Calculated properties

Compound; Space group; Theory; Remark; Result
orthorhombic Sr2LiSi3; Fddd; r²SCAN; -; "⟨V_Bader⟩(Li) 3.9 Å^3; ⟨V_Bader⟩(Sr) 20.7 Å^3; ⟨V_Bader⟩(Si) 32.9 Å^3"
rhombohedral Cu2NiCa; R3m; r²SCAN; -; "magnitude of e²qQ/h at the Ni site 11.6 MHz; highest NQR transition frequency for Ni 5.81 MHz"
tetragonal Cr2MoW; P4/mmm; r²SCAN; -; "real relative permittivity (n² − k²) at 633 nm 7.9; optical dielectric constant (imaginary part, 633 nm) 33"
cubic UPmBa2O6; Fm-3m; r²SCAN+U; -; atomic volume 17.6 Å3/atom
orthorhombic PtRh2Mg5; Pbam; r²SCAN; -; "interband ε2 at 3 eV 11; interband ε2 at 5 eV 4.2"
orthorhombic CuCa2O3; Immm; vdW-DF3-opt2; -; "stiffness matrix element C33 274 GPa; stiffness matrix element C44 104 GPa; stiffness matrix element C66 40.4 GPa"
monoclinic Th2CeSr3P6; C2/m; r²SCAN+rVV10; -; ΔHf -1.58 eV/atom
Hf28.6Ba7.1O64.3 glass; -; r²SCAN+rVV10; a learned potential made the glass; "300 K min. thermal conductivity (Cahill-Pohl) 0.79 W/mK; high-temperature limit of the Cahill-Pohl minimum thermal conductivity 0.85 W/mK; longitudinal sound speed cL 4.38 km/s; transverse sound speed cT 2.28 km/s"